DFT results

TlCrPuO6 (P-31c) by r2SCAN -> energy above hull 176 meV/atom, cohesive energy 4.90 eV/atom, density 8.65 g/cm³, formation energy with spin-orbit coupling -2.043 eV/atom
calcium cyanamide (R-3m), neutral calcium vacancy defect, calcium chemical potential at its upper limit by r2SCAN -> unrelaxed formation energy 9.36 eV